First-principles data

Ti2Ru5B4 (space group Pbam) was studied in r2SCAN meta-GGA, where its energy above hull equals 3 meV/atom, its cohesive energy equals 6.57 eV/atom, its states at Fermi level equals 0.31 per eV per atom, its unenhanced Sommerfeld coefficient equals 8.0 mJ/(mol K²) and its density equals 8.76 g/cm³.
Within r2SCAN meta-GGA, cubic AlMgSr₂ (space group Fm-3m) is found to have an energy above hull of 82 meV/atom, a cohesive energy of 2.31 eV/atom, a states at Fermi level of 0.70 per eV per atom, an unenhanced Sommerfeld coefficient of 6.56 mJ/(mol K²) and a density of 2.83 g/cm³.
MgTi5Ga3 (space group P63/mcm) was studied in r2SCAN meta-GGA, where its energy above hull equals 46 meV/atom, its cohesive energy equals 4.14 eV/atom, its states at Fermi level equals 0.74 per eV per atom, its unenhanced Sommerfeld coefficient equals 15.66 mJ/(mol K²) and its density equals 5.38 g/cm³.
monoclinic Ru₂LaCaSi₄ (space group Pm) was studied in r2SCAN meta-GGA, where its energy above hull equals 4 meV/atom, its cohesive energy equals 5.44 eV/atom, its states at Fermi level equals 0.33 per eV per atom, its unenhanced Sommerfeld coefficient equals 6.32 mJ/(mol K²) and its density equals 5.51 g/cm³.